Within DFT (PBEsol), monoclinic Sn2InAu8 in #12 is found to have a unit-cell edge length a of 15.09 Å, a unit-cell parameter b of 4.137 Å, a lattice constant c of 6.811 Å, a density of 15.68 g/cm^3, an average distance from each atom to its closest neighbor of 2.880 Å and a conventional unit-cell parameter β of 106.2 deg.

Within r2SCAN+rVV10, rhombohedral NpHgTl2Br6 in #146 is found to have an energy above hull (E_hull) of 141 meV per atom, an energy of cohesion of 3.07 eV/atom, a density of 5.56 g/cm^3 and a formation energy with SOC of -1.098 eV/atom.

trigonal Mn3As2 in #164 was studied in r2SCAN meta-GGA, where its mean atomic volume equals 18.6 A^3/atom.

tetragonal AlMgSr2 in #99 was studied in HISS, where its mean atomic volume equals 35.0 A^3/atom.

Within HSE06 hybrid DFT, orthorhombic MoVP2 in #26 is found to have a theoretical energy band gap of 0.00 eV.

TiCd in P4/nmm was studied in r2SCAN meta-GGA (remark: elastically unstable), where its stiffness matrix element C11 equals 177 GPa, its stiffness matrix element C12 equals 50.0 GPa, its stiffness matrix element C13 equals 60.4 GPa, its stiffness matrix element C33 equals 112 GPa, its stiffness matrix element C44 equals 52.0 GPa and its stiffness matrix element C66 equals -0.9 GPa.

rhombohedral SnNiO3 in #161 was studied in r2SCAN+U and HSE06 (remark: signs depend on the cell's orientation), where its piezoelectric coefficient d15 equals 2.2 pC/N, its piezoelectric coefficient d22 equals 0.7 pC/N, its piezoelectric coefficient d31 equals 0.7 pC/N and its piezoelectric coefficient d33 equals -2.5 pC/N.

Pt6GaSn in P4/mmm was studied in r2SCAN meta-GGA, where its N(EF) equals 0.48 per eV per atom.

Within r2SCAN meta-GGA, Ba2NdSbO6 in R-3 (at 300 K) is found to have an intragrain lattice thermal conductivity along a for a grain size of 100 nm of 1.4 W/mK, an intragranular κ_lat along the b axis (grain size 100 nm) of 1.4 W/mK and a single-grain lattice thermal conductivity κl (c axis, 100 nm grain) of 1.4 W/mK.

InAs(110) [F-43m] covered by Y2O3(110) [Ia-3] was studied in r2SCAN+rVV10 with HSE06 band edges, where its ΔEv (Y2O3 relative to InAs) equals -2.27 eV and its ΔEc (Y2O3 relative to InAs) equals 3.12 eV.

Within r2SCAN+rVV10, non-crystalline Si0.67Al0.33O0.94N0.6 (remark: a learned potential made the glass) is found to have a harmonic specific heat at 100 K of 0.209 J/g·K, a harmonic specific heat at 150 K of 0.368 J/g·K, a harmonic specific heat at 200 K of 0.510 J/g·K, a harmonic specific heat at 250 K of 0.630 J/g·K, a harmonic specific heat at 300 K of 0.731 J/g·K and a harmonic specific heat at 400 K of 0.880 J/g·K.

triclinic Pb2LiCsCl6 in #1 was studied in r2SCAN with spin–orbit coupling, where its energy separation of the spin-split valence bands equals 0.00 meV, its VB spin-splitting coefficient α equals 0.10 eV Å, its spin splitting of the conduction band equals 430 meV and its spin-splitting strength α in the conduction band equals 1.8 eV Å.

Within r2SCAN+rVV10, triclinic C12H10Br2N2Zn in #2 is found to have a bandgap pressure coefficient αP of -78.9 meV/GPa, a theoretical band-gap deformation potential dE_g/d ln V of 1.02 eV, a theoretical rate of change of the minimum vertical gap with the natural logarithm of volume of 0.92 eV and a bulk modulus B of 12.9 GPa.

Within r2SCAN+rVV10, rhombohedral Sb2Te2Se in #160 is found to have a phonon contribution to the Helmholtz free energy (T = 50 K) of 15 meV per atom, a phonon contribution to the Helmholtz free energy (T = 100 K) of 7 meV per atom, a phonon contribution to the Helmholtz free energy (T = 200 K) of -26 meV per atom, a phonon contribution to the Helmholtz free energy (T = 298 K) of -70 meV per atom, a phonon contribution to the Helmholtz free energy (T = 600 K) of -250 meV per atom and a phonon contribution to the Helmholtz free energy (T = 1000 K) of -550 meV per atom.

Within Boltzmann equation in r2SCAN+rVV10, BaCu2SnTe2Se2 in P3121 (temperature: 300) is found to have an average lattice thermal conductivity at 300 K from the Boltzmann transport equation with r2SCAN of 0.98 W/mK, a r2SCAN BTE phonon thermal conductivity κph in the direction of poorest heat conduction at 300 K of 0.95 W/mK, a ratio of maximum to minimum directional lattice thermal conductivity at 300 K from the Boltzmann transport equation with the r2SCAN functional of 1.05, a mean phonon Γ/ω at 300 K (r2SCAN BTE) of 3.67 % and a relative coherence contribution to the lattice thermal conductivity at 300 K (BTE, r2SCAN) of 18.11 %.

CsRu2As2 in I4/mmm was studied in r2SCAN meta-GGA, where its ε2^inter(0.5 eV) equals 12, its ε2^inter(0.75 eV) equals 8.1, its ε2^inter(1 eV) equals 9.1, its ε2^inter(1.25 eV) equals 5.4, its ε2^inter(1.5 eV) equals 5.0 and its ε2^inter(2 eV) equals 10.

orthorhombic AgSmAs2 in #62 was studied in r2SCAN meta-GGA, where its mean atomic volume equals 21.3 A^3/atom.

cubic NiMg3O4 in #221 (-1.5% [110] uniaxial strain) was studied in SCAN+rVV10, where its theoretical energy band gap equals 2.94 eV.

Th2N2Se in P-3m1 (-2% uniaxial strain along [1-100]) was studied in r2SCAN meta-GGA (remark: without LO-TO splitting), where its ω_max(Γ) equals 486 1/cm.

Within r2SCAN+rVV10, SmHIBr in R3m is found to have a density of states effective mass for electrons of 4.2 m0, a NC (300 K) of 2.1e+20 cm⁻³, an energy offset of the second conduction band from the first of 0.36 eV, a mh of 1.1 m0, a hole density-of-states effective mass of 2.4 m0 and a 300 K effective density of valence-band states NV of 9.2e+19 cm⁻³.

monoclinic Ac4N2Se3 in #12 (constrained to the Ac4N2S3 lattice) was studied in DFT (PBEsol), where its lowest ω_opt(Γ) (< 0 if imaginary) equals 54.37 1/cm.

Within r2SCAN meta-GGA, hexagonal AlGa2Hf6 in #189 is found to have a λ at the reflectance dip of 620 nm and a reflectivity at the dip wavelength of 51 %.

The neutral H interstitial in orthorhombic Al2In5N2P5 in #44 (28-atom supercell) was studied in HSE06 hybrid DFT, where its theoretical largest spacing between adjacent energy levels near the Fermi level equals 0.576 eV and its theoretical energy of the lowest unoccupied state relative to the highest occupied state equals 0.000 eV.

Y2Ir4CuGe3 in P-4m2 was studied in r2SCAN meta-GGA, where its ε2^inter(3 eV) equals 12 and its ε2^inter(5 eV) equals 8.0.

Within r2SCAN+rVV10, monoclinic CaZnTe2O6 in #15 is found to have an electron effective mass of 2.80 m0.

Within r2SCAN+D4, HfGeTe4 in Cmc21 is found to have a phononic thermal conductivity κph parallel to the crystallographic a axis at 300 K from the BTE at the r2SCAN level of 6.32 W/mK, a κL along b at 300 K (r2SCAN, phonon BTE) of 0.75 W/mK, a c-axis lattice thermal conductivity at 300 K from the Boltzmann transport equation with r2SCAN of 2.36 W/mK, a r2SCAN BTE 4ph share of heat-carrying phonon scattering at T = 300 K of 4.7 %, a phonon mean free path at 50% cumulative lattice thermal conductivity at 300 K (BTE, r2SCAN) of 40.9 nm and an isotope-pure κph at T = 300 K, averaged over directions (BTE, r2SCAN) of 3.19 W/mK.

Within r2SCAN+rVV10 with HSE06 band edges, a Sb monovacancy in orthorhombic InSbS3 in #62 (remark: further charges may be stable) is found to have an E_ZPL (electron capture, initial charge -2) of 1.33 eV, a Franck–Condon shift for electron capture at charge -2 of 0.34 eV, a mean phonon energy Eph for capture of an electron by the -2 charge state of 22 meV, a S (Huang–Rhys, lower bound) for e⁻ capture at q = -2 of 15.6, a classical barrier height Eb for radiationless electron capture at defect charge -2 of 0.73 eV and a photoluminescence peak energy for radiative recombination of a conduction-band electron with the defect in charge state -2 of 0.99 eV.

Within r2SCAN with HSE06 band edges, Ga vacancy in GaAlP2 in I-42d (in the growth that favours it most) (remark: further charges may be stable) is found to have a defect formation energy with EF halfway between the VBM and CBM of 3.54 eV.

C14H18Cl2N2Pd in P-1 was studied in r2SCAN+rVV10, where its EFG Vzz (N) equals -3.50 ×10²¹ V/m², its asymmetry parameter η of the N EFG tensor equals 0.41, its magnitude of the N quadrupole coupling constant equals 1.73 MHz, its highest-frequency N NQR line equals 1.48 MHz, its EFG Vzz (Cl) equals 18.5 ×10²¹ V/m² and its asymmetry parameter η of the Cl EFG tensor equals 0.15.

rhombohedral HfSc2SrO6 in #148 was studied in DFT-LDA (remark: doubtful), where its electron effective mass equals 1.53 m0.

R-3m Bi(0001) on R-3m TlBiTe2(0001) was studied in r2SCAN+rVV10 (remark: this method failed a lab check: work of separation), where its interfacial work of separation equals 0.39 J/m^2.

orthorhombic CuNbSi in #63 was studied in r2SCAN meta-GGA, where its enthalpy of formation equals -0.15 eV/atom.